Calculated properties

Formula & Symmetry & System & Theory & Remark & Result \\
\hline
AlB3N4 & #115 & biaxially strained by -2.25% in the (100) plane, cell otherwise fixed & GFN1-xTB (tight binding) & - & strain energy 17.42 meV per atom; avg. in-plane stress (+ = tension) -18.18 GPa \\
antifluorite dipotassium telluride & - & biaxially strained by +2% in the (001) plane, cell otherwise fixed & GGA-PBE & - & strain energy 3.459 meV per atom; avg. in-plane stress (+ = tension) 0.603 GPa \\
Ta2Si & I4/mcm & +3% biaxial strain in the (110) plane, other dimensions held & PET-OMAD-S (machine-learned potential) & - & strain energy 35.60 meV per atom; avg. in-plane stress (+ = tension) 11.26 GPa \\
HfSiC2 & P3m1 & -1.6% uniaxial strain along [1-100] & SevenNet-0 (machine-learned potential) & - & strain energy 2.293 meV per atom; uniaxial stress (+ tensile, − compressive) -3.532 GPa \\
rutile SnO2 & P42/mnm & +3% biaxial strain in the (001) plane & PBE+D3(BJ) & - & strain energy 17.47 meV per atom; avg. in-plane stress (+ = tension) 7.353 GPa \\
quartz (silicon(IV) oxide) & #152 & -1% equibiaxial strain in (0001) & GGA-PBEsol & - & strain energy 0.995 meV per atom; avg. in-plane stress (+ = tension) -0.833 GPa \\
zinc-blende Si0.5Ge0.5 & - & -0.5% equibiaxial strain in (001) & Tersoff (force field) & - & strain energy 0.513 meV per atom; avg. in-plane stress (+ = tension) -0.776 GPa \\
ordered CdS0.5Te0.5 & #115 & +0.75% equibiaxial strain in (001) & PET-OMat-S (machine-learned potential) & - & strain energy 0.491 meV per atom; avg. in-plane stress (+ = tension) 0.338 GPa \\
lanthanum yttriate & #164 & -0.8% equibiaxial strain in (0001) & PET-OMAD-S (machine-learned potential) & - & strain energy 8.791 meV per atom; avg. in-plane stress (+ = tension) 3.376 GPa \\
cubic perovskite potassium magnesium hydride & - & uniaxially strained by -2.25% along [111], zero transverse strain & PET-MAD-S 1.6 (machine-learned potential) & - & strain energy 2.113 meV per atom; uniaxial stress (+ tensile, − compressive) -2.439 GPa \\
wolfram & - & -3% equibiaxial strain in (001) & PET-OMAD-S (machine-learned potential) & - & strain energy 41.46 meV per atom; avg. in-plane stress (+ = tension) -14.85 GPa \\
Ge2MnNi2 & #63 & -3% equibiaxial strain in (100) & PET-MAD-S 1.6 (machine-learned potential) & doubtful & strain energy 9.220 meV per atom; avg. in-plane stress (+ = tension) -3.197 GPa \\
rock-salt ScSe & Fm-3m & -0.75% uniaxial strain along [110] & SevenNet-l3i5 (machine-learned potential) & - & strain energy 0.197 meV per atom; uniaxial stress (+ tensile, − compressive) -0.411 GPa \\
wurtzite boron monophosphide & - & +2% equibiaxial strain in (0001) & GGA-PBE & - & strain energy 12.60 meV per atom; avg. in-plane stress (+ = tension) 8.384 GPa \\
B2NP & #156 & uniaxial strain ε = +0.8% along [1-100] & GFN1-xTB (tight binding) & - & strain energy 0.715 meV per atom; uniaxial stress (+ tensile, − compressive) 3.142 GPa \\
cadmium diarsenide & #98 & biaxially strained by -2.4% in the (001) plane, cell otherwise fixed & PBE+D3 & - & strain energy 7.952 meV per atom; avg. in-plane stress (+ = tension) -2.204 GPa \\
As2Be2Ca & #164 & uniaxial strain ε = +2% along [0001] & PET-OMAD-S+D3(BJ) (machine-learned potential) & - & strain energy 2.725 meV per atom; uniaxial stress (+ tensile, − compressive) 2.683 GPa \\
vanadium(IV) selenide & - & two-dimensional structure, biaxially strained in plane by +1% & MACE-MPA-0 (machine-learned potential) & not the ground state & strain energy 1.535 meV per atom; average in-plane stress (tensile positive) 0.741 N/m \\
ordered Ge0.75Si0.25 & #115 & +1.5% equibiaxial strain in (001) & Tersoff (force field) & - & strain energy 4.603 meV per atom; avg. in-plane stress (+ = tension) 2.203 GPa \\
zinc-blende CdTe & F-43m & -1.5% biaxial strain in the (001) plane & GGA-PBE & - & strain energy 1.942 meV per atom; avg. in-plane stress (+ = tension) -0.581 GPa \\
dolomite C2CaMgO6 & #148 & -1% equibiaxial strain in (0001) & GGA-PBEsol & - & strain energy 1.575 meV per atom; avg. in-plane stress (+ = tension) -2.123 GPa \\
CoFeNiPt & #47 & uniaxial strain ε = -1.5% along [010] & MACE-MPA-0 (machine-learned potential) & - & strain energy 1.502 meV per atom; uniaxial stress (+ tensile, − compressive) -2.567 GPa \\
purple plague (gold dialuminide) & #225 & -0.8% equibiaxial strain in (110) & PET-OMat-S (machine-learned potential) & - & strain energy 0.417 meV per atom; avg. in-plane stress (+ = tension) -0.495 GPa \\
NaCl-type barium monosulfide & - & +1.5% equibiaxial strain in (111) & GGA-PBEsol & - & strain energy 2.849 meV per atom; avg. in-plane stress (+ = tension) 1.048 GPa \\